First-principles data

monoclinic PuTa₂O₇ (plutonium tantalum oxide) in No. 12 was studied in r²SCAN+U, where its absolute local spin moment on Pu including SOC equals 3.51 μ_B and its total spin magnetic moment with spin-orbit coupling equals 3.86 μB per formula unit. Within r²SCAN+rVV10, AgNpBr4 in P2/m is found to have an absolute local spin moment on Np including SOC of 3.61 μ_B and a total spin magnetic moment with spin-orbit coupling of 3.88 μB per formula unit.